Rb2BaSn6 (No. 162); DFT-r2SCAN; crystal density 5.02 g/cm^3; E_coh per atom 2.93 eV atom⁻¹; density of states at the Fermi energy 0.505 per eV per atom
HfPdSi (No. 216); DFT (LDA) (remark: without LO-TO splitting); top zone-centre optical mode 276 cm-1
zinc monoxide (No. 216), +3% biaxial strain in the (111) plane; DFT-PBEsol; unit cell dimension a 4.612 angstrom; crystal density 5.520 g/cm^3; average nearest-neighbor distance 1.988 angstrom; shortest O–X distance (X in the first shell) 1.988 angstrom; maximum first-shell O–neighbour separation r_max 2.002 angstrom; strain component in the direction normal to (111) -2.562 %; vs measured: unstrained ZnO (wurtzite, P63mc): density = 5.67 g/cm³ (300 K); unstrained ZnO (zinc-blende, F-43m): a = 4.47 Å
LiWO3(OH)·H2O (No. 4); r²SCAN+rVV10; cell volume per atom 9.3 Å^3/atom